TlMoF<sub>6</sub> [C2/m, No. 12] / r2SCAN+U / asymptotic Curie temperature: -0.64 K
Na<sub>2</sub>ZnH<sub>4</sub> [Pnma, No. 62] / r2SCAN meta-GGA / energy above the hull (EAH): 0.0 meV/atom / energy of cohesion: 2.09 eV atom⁻¹ / volumetric mass density: 2.22 g/cc
Ba<sub>2</sub>Pd<sub>2</sub>Pt [Immm, No. 71] / r2SCAN meta-GGA / ρλ along the worst axis: 94.4 ×10⁻¹⁶ Ω m²
W<sub>2</sub>B<sub>3</sub> [Imm2, No. 44], (013) surface / r2SCAN meta-GGA / E<sub>surf</sub>: 2.39 J/m²
Nb<sub>4</sub>Mo<sub>11</sub>B<sub>20</sub> [Immm, No. 71] / r2SCAN meta-GGA / volume-specific absorption cross-section σ<sub>abs</sub>/V of a small sphere in H₂O (400–700 nm): 17 μm²/μm³ / volume-specific absorption cross-section σ<sub>abs</sub>/V of a small sphere in H₂O (700–1350 nm): 3.0 μm²/μm³
La<sub>3</sub>ScSb<sub>2</sub> [Immm, No. 71] / r2SCAN+rVV10 / R(450 nm): 38 % / R(550 nm): 37 % / R(633 nm): 38 % / R(650 nm): 39 %
Al<sub>4</sub>C<sub>2</sub>SeS [I-4, No. 82], (102) surface, top layer Al, then Al<sub>2</sub>C<sub>2</sub>SeS, from the bulk band edges / r2SCAN meta-GGA / surface ionization potential: 5.87 eV
Ba4As2BrCl [P2/m] / HSE06 hybrid DFT / computed energy gap: 1.71 eV